We ran r2SCAN meta-GGA on HgCu2SrBa2O6 (P4/mmm) and found that its E_form is -1.86 eV/atom. When WTiS2Se2 (R3m) is calculated with MACE-MPA-0 (machine-learned potential) (remark: doubtful: it includes the strain energy of another functional's geometry), the E_form is -0.85 eV/atom. We ran rVV10 on an isolated sheet of Hf3S5Te (P31m) (1-layer) and found that its E_form is -1.44 eV/atom. When Au4CuY (R3m) is calculated with r²SCAN-L (remark: doubtful: it includes the strain energy of another functional's geometry), the E_form is -0.43 eV/atom. We ran r2SCAN meta-GGA on Al2Au2Ba (C2/c) and found that its E_form is -0.69 eV/atom. We ran r2SCAN meta-GGA on Pd6NbCa (P4/mmm) and found that its E_form is -0.53 eV/atom. When PdPtTe10 (P-1) is calculated with PET-OMat-S (machine-learned potential), the E_form is -0.15 eV/atom. We ran LAK on AlGaSrS4 (P4/nbm) (remark: doubtful: it includes the strain energy of another functional's geometry) and found that its E_form is -1.58 eV/atom. We ran r²SCAN+rVV10 on InSiPS2 (P63/mmc) and found that its E_form is -0.29 eV/atom. When type-II clathrate Na3Si17 is calculated with vdW-DF3-opt2, the E_form is 0.01 eV/atom. We ran r²SCAN+U on MoCr2O6 (P42/mnm) and found that its E_form is -2.17 eV/atom. We ran GGA-PBEsol on ordered Sn0.5Si1.5GeC (Pmm2) and found that its E_form is 0.36 eV/atom. When antiperovskite SnBa3O is calculated with r2SCAN meta-GGA, the E_form is -1.64 eV/atom. When TiPbTeO6 (P-31c) is calculated with r2SCAN meta-GGA, the E_form is -1.93 eV/atom. We ran r2SCAN meta-GGA on CoNdC2 (Cc) and found that its E_form is -0.31 eV/atom. We ran r2SCAN meta-GGA on CdCa4S5 (R-3m) and found that its E_form is -2.11 eV/atom.